lanthanum(III) oxide (space group Pnma) by PET-OMat-S+D3(BJ) (machine-learned potential) → cell volume V (20 atoms) 312.8 Å³
NaLaZr2O6 (space group P4/mmm) by r2SCAN meta-GGA → cell volume V (10 atoms) 139.4 Å³, volume per atom 13.94 Å³
Ti5PtZn4 (space group P4/mmm) by r2SCAN meta-GGA → cell volume V 154.0 Å³, number of atoms in the cell 10
MgHg3STe3 (space group R3m) by DFT (PBEsol) → cell volume V (hexagonal axes) 767.3 Å³, number of atoms in the cell 24
cubic silver metaniobate by r2SCAN meta-GGA → cell volume V 62.15 Å³, number of atoms in the cell 5
PdAuNiSn (space group P3m1) by DFT-LDA → cell volume V 68.91 Å³, number of formula units Z 1
K2Na2TiTe4 (space group C222) by HSE06 hybrid DFT → cell volume V 755.4 Å³, number of formula units Z 2
Cu2CdGeS2Te2 (space group Ama2) by PET-OMat-S (machine-learned potential) → cell volume V (Z = 4) 789.5 Å³
fluorite-type strontium dichloride (space group Fm-3m) by PET-OMat (a learned potential that was trained on PBE), at its own relaxed structure and not DFT's → cell volume V (12 atoms) 349.7 Å³
Mg10ZnPb (space group P-62m) by SevenNet-0 (machine-learned potential) → cell volume V 272.5 Å³, number of formula units Z 1, volume per atom 22.71 Å³
MoSi2-type Ti2Pd (space group I4/mmm) by r2SCAN meta-GGA → cell volume V (Z = 2) 95.58 Å³
La6Sn2ON (space group Fm-3m) by SevenNet-l3i5 (machine-learned potential) → cell volume V (Z = 4) 1064 Å³
MnNi14Sn (space group P4/mmm) by r2SCAN meta-GGA → cell volume V 179.7 Å³, number of atoms in the cell 16, volume per atom 11.23 Å³
InGa3BNP4 (space group Cm) by DFT (PBEsol) → cell volume V (Z = 2) 343.8 Å³, volume per atom 17.19 Å³
body-centered cubic metallic silver by DFT-LDA → cell volume V (2 atoms) 32.22 Å³
CsPb6 (space group Fm-3) by DFT (PBE) → cell volume V 2984 Å³, number of formula units Z 8
ScInAl4N6 (space group Cm) by DFT-LDA → cell volume V 276.7 Å³, number of formula units Z 2, volume per atom 11.53 Å³
GeSe2 (space group I212121) by r2SCAN+rVV10 → cell volume V 943.9 Å³, number of formula units Z 12, volume per atom 26.22 Å³
In3ScAl2Sb6 (space group Pmm2) by N12 → cell volume V 391.3 Å³, number of atoms in the cell 12
InGa5As6 (space group P3m1) by PBE+D3(BJ) → cell volume V (12 atoms) 288.3 Å³, volume per atom 24.03 Å³
Pb3O2 (space group Pbcm) by r2SCAN+rVV10 → cell volume V 1721 Å³, number of atoms in the cell 80, volume per atom 21.51 Å³
beta-Fe2PO5 (space group I4_1/amd) by r2SCAN meta-GGA → cell volume V (32 atoms) 356.2 Å³
SiTe (space group Cmc21) by HSE06+D3(BJ) → cell volume V 212.3 Å³, number of atoms in the cell 8, volume per atom 26.54 Å³
Cs2KInI4 (space group P2/m) by r2SCAN meta-GGA → cell volume V (8 atoms) 407.0 Å³, volume per atom 50.88 Å³
Mg6PdIn2 (space group P-62m) by MACE-MPA-0 (machine-learned potential) → cell volume V (Z = 1) 194.5 Å³, volume per atom 21.61 Å³
SrC6 (space group Pm-3m) by PET-OMat-S (machine-learned potential) → cell volume V (7 atoms) 71.51 Å³
In3P2As (space group I4/mmm) by r2SCAN meta-GGA → cell volume V (Z = 2) 258.1 Å³
TlAg12Ga5B6O24 (space group C2) by r2SCANh → cell volume V 1095 Å³, number of formula units Z 2
Ga5Sb3Te3 (space group Pmm2) by DFT (PBEsol) → cell volume V 328.0 Å³, number of atoms in the cell 11
La2MnScS5 (space group Cmc2_1) by r2SCAN meta-GGA → cell volume V (36 atoms) 782.6 Å³
Cd3SeTe2 (space group Cm) by Stillinger-Weber (force field) → cell volume V (Z = 2) 381.1 Å³
K2Nb5O9 (space group P4/mmm) by r2SCAN meta-GGA → cell volume V 206.7 Å³, number of atoms in the cell 16